First-principles data

| Formula | Symmetry | Theory | Remark | Result |
|---|---|---|---|---|
| Lu2CuB4O10 | P21/c | DFT-r2SCAN | - | elastic constant C$_{46}$ 3.4 GPa |
| Ta$_{8}$O$_{13}$(SO$_{4}$)$_{8}$ | No. 148 | r2SCAN shifted to the HSE06 gap | - | theoretical onset–gap separation (E$_{onset}$ − E$_{gap}$) 0.03 eV; direct absorption onset at α = 10 μm⁻¹ 5.01 eV; α at 589 nm (direct transitions only) 0.00 per μm; maximum theoretical PV efficiency for a 0.5-micrometer-thick absorber (direct absorption only) 4.4 % |
| TlCu$_{2}$Br$_{2}$Cl | No. 63 | r2SCAN+rVV10 | - | absolute value of the nuclear quadrupole coupling constant of chlorine 6.92 MHz; position of the highest-frequency peak in the chlorine NQR spectrum 3.47 MHz |
| GdHBrF | R-3m | r2SCAN+rVV10 | - | mean Bader charge on gadolinium atoms 2.08 e; mean Bader charge on hydrogen atoms -0.62 e; mean Bader charge on bromine atoms -0.65 e; mean Bader charge on fluorine atoms -0.82 e |
| Y$_{6}$ScZn$_{2}$ | No. 12 | DFT-r2SCAN | - | mean Bader basin volume V$_{Bader}$ of Y 27.0 Å3; mean Bader basin volume V$_{Bader}$ of Sc 16.8 Å3; mean Bader basin volume V$_{Bader}$ of Zn 32.5 Å3 |
| Ir$_{2}$SnP | No. 14 | DFT-r2SCAN | - | elastic constant C$_{44}$ 75.9 GPa; elastic constant C$_{55}$ 76.4 GPa; elastic constant C$_{66}$ 66.9 GPa; elastic constant C$_{15}$ 9.2 GPa; elastic constant C$_{25}$ 21.2 GPa; elastic constant C$_{35}$ 11.9 GPa |
| PdPtGa4 | P4/mmm | DFT-r2SCAN | - | imaginary part of the dielectric constant due to interband transitions at 0.5 eV 38; imaginary part of the dielectric constant due to interband transitions at 0.75 eV 18; imaginary part of the dielectric constant due to interband transitions at 1 eV 20; imaginary part of the dielectric constant due to interband transitions at 1.25 eV 14; imaginary part of the dielectric constant due to interband transitions at 1.5 eV 8.5; imaginary part of the dielectric constant due to interband transitions at 2 eV 5.5 |
| Lu$_{4}$SbSe$_{3}$ | No. 139 | mBEEF | doubtful: it includes the strain energy of another functional's geometry | E$_{f}$ -1.44 eV/atom |